r²SCAN gives FePdAs (P21/m) an E_hull of 51 meV atom⁻¹, a cohesive energy of 4.07 eV per atom, a density of states at the Fermi energy of 0.45 per eV per atom, a bare Sommerfeld coefficient of 3.15 mJ/(mol K²) and a theoretical density of 8.97 g/cm³. r²SCAN predicts that Ca2ZnPtO6 (P21/c) has an E_hull of 78 meV atom⁻¹, a cohesive energy of 4.65 eV per atom, a density of states at the Fermi energy of 0.42 per eV per atom, a bare Sommerfeld coefficient of 10.0 mJ/(mol K²), a theoretical density of 6.26 g/cm³ and a formation energy E_f calculated with spin–orbit coupling (SOC) of -1.839 eV per atom. r²SCAN predicts that CaAg2Ga6 (Immm) has an E_hull of 101 meV atom⁻¹, a cohesive energy of 2.90 eV per atom, a density of states at the Fermi energy of 0.37 per eV per atom, a bare Sommerfeld coefficient of 7.74 mJ/(mol K²) and a theoretical density of 6.25 g/cm³. r²SCAN gives Mg6NiBi2 (P-62m) an E_hull of 30 meV atom⁻¹, a cohesive energy of 2.36 eV per atom, a density of states at the Fermi energy of 0.13 per eV per atom, a bare Sommerfeld coefficient of 2.61 mJ/(mol K²), a theoretical density of 5.12 g/cm³ and a formation energy E_f calculated with spin–orbit coupling (SOC) of -0.175 eV per atom. r²SCAN gives Sc3Hf4Zr2 (P-1) an E_hull of 44 meV atom⁻¹, a cohesive energy of 5.40 eV per atom, a density of states at the Fermi energy of 0.80 per eV per atom, a bare Sommerfeld coefficient of 17.01 mJ/(mol K²), a theoretical density of 8.27 g/cm³ and a formation energy E_f calculated with spin–orbit coupling (SOC) of 0.031 eV per atom. r²SCAN predicts that Ni5Zn2Al (I4/mmm) has an E_hull of 30 meV atom⁻¹, a cohesive energy of 4.03 eV per atom, a density of states at the Fermi energy of 0.54 per eV per atom, a bare Sommerfeld coefficient of 10.08 mJ/(mol K²) and a theoretical density of 8.31 g/cm³. r²SCAN predicts that La3Pd2Zn2Si4 (Immm) has an E_hull of 38 meV atom⁻¹, a cohesive energy of 4.60 eV per atom, a density of states at the Fermi energy of 0.54 per eV per atom, a bare Sommerfeld coefficient of 13.9 mJ/(mol K²) and a theoretical density of 6.42 g/cm³. r2SCAN+rVV10 predicts that TaSeS (P-3m1) has an E_hull of 6 meV atom⁻¹, a density of states at the Fermi energy of 0.45 per eV per atom, a bare Sommerfeld coefficient of 3.21 mJ/(mol K²), a theoretical density of 7.73 g/cm³ and a formation energy E_f calculated with spin–orbit coupling (SOC) of -1.069 eV per atom. r²SCAN predicts that Ba2PdCu3Sn4 (P-4m2) has an E_hull of 65 meV atom⁻¹, a cohesive energy of 3.73 eV per atom, a density of states at the Fermi energy of 0.47 per eV per atom, a bare Sommerfeld coefficient of 11.0 mJ/(mol K²), a theoretical density of 7.28 g/cm³ and a formation energy E_f calculated with spin–orbit coupling (SOC) of -0.442 eV per atom. r²SCAN predicts that Cu2Cr3AsS8 (R-3m) has an E_hull of 0.0 meV atom⁻¹, a cohesive energy of 3.92 eV per atom, a density of states at the Fermi energy of 0.40 per eV per atom, a bare Sommerfeld coefficient of 13.0 mJ/(mol K²) and a theoretical density of 4.20 g/cm³. r²SCAN gives Li4MnU3Se8 (R-3m) an E_hull of 8 meV atom⁻¹, a cohesive energy of 4.36 eV per atom, a density of states at the Fermi energy of 0.19 per eV per atom, a bare Sommerfeld coefficient of 7.2 mJ/(mol K²), a theoretical density of 6.36 g/cm³ and a formation energy E_f calculated with spin–orbit coupling (SOC) of -1.469 eV per atom. r²SCAN gives CaAu3In2 (P6/mmm) an E_hull of 154 meV atom⁻¹, a cohesive energy of 3.27 eV per atom, a density of states at the Fermi energy of 0.33 per eV per atom, a bare Sommerfeld coefficient of 4.62 mJ/(mol K²), a theoretical density of 10.64 g/cm³ and a formation energy E_f calculated with spin–orbit coupling (SOC) of -0.420 eV per atom. r²SCAN predicts that Ca3Mg4Sn4 (Immm) has an E_hull of 14 meV atom⁻¹, a cohesive energy of 2.93 eV per atom, a density of states at the Fermi energy of 0.13 per eV per atom, a bare Sommerfeld coefficient of 3.5 mJ/(mol K²), a theoretical density of 3.95 g/cm³ and a formation energy E_f calculated with spin–orbit coupling (SOC) of -0.557 eV per atom. r²SCAN gives CoRhGa2 (Fm-3m) an E_hull of 12 meV atom⁻¹, a cohesive energy of 4.41 eV per atom, a density of states at the Fermi energy of 0.25 per eV per atom, a bare Sommerfeld coefficient of 2.32 mJ/(mol K²) and a theoretical density of 9.77 g/cm³. r²SCAN predicts that Zr4NiBi2 (I4/mcm) has an E_hull of 57 meV atom⁻¹, a cohesive energy of 5.00 eV per atom, a density of states at the Fermi energy of 0.84 per eV per atom, a bare Sommerfeld coefficient of 13.86 mJ/(mol K²), a theoretical density of 8.64 g/cm³ and a formation energy E_f calculated with spin–orbit coupling (SOC) of -0.410 eV per atom. r²SCAN predicts that HfRh3H (Pm-3m) has an E_hull of 0.0 meV atom⁻¹, a cohesive energy of 5.71 eV per atom, a density of states at the Fermi energy of 0.43 per eV per atom, a bare Sommerfeld coefficient of 5.10 mJ/(mol K²), a theoretical density of 13.07 g/cm³ and a formation energy E_f calculated with spin–orbit coupling (SOC) of -0.705 eV per atom.